DFT results

Rb2UF6 (Cmcm) / DFT (r2SCAN) / net magnetic moment: 0.00 μB/formula unit